Sc₃InO [Pm-3m] / DFT (PBEsol) / direction-averaged Drude plasma frequency 3.496 eV / product of resistivity and electron mean free path, averaged over directions 14.51 10⁻¹⁶ Ω m² / Poisson's ratio (Hill) 0.233 / aggregate compressional wave velocity VP 6.228 km/s / polycrystalline shear wave velocity 3.676 km/s / Debye temperature from elastic constants 472.0 K
infinite-layer SrFeO2 [P4/mmm] / HSE06 hybrid DFT / calculated Eg^dir 2.17 eV
ScNbNi₂Sn₂ [Pmn2₁] / HSE06 hybrid DFT / calculated energy gap 0.5 eV
EuRe₂O₈ [P-3m1] / r2SCAN+rVV10 / formation energy from the elements -2.2 eV/atom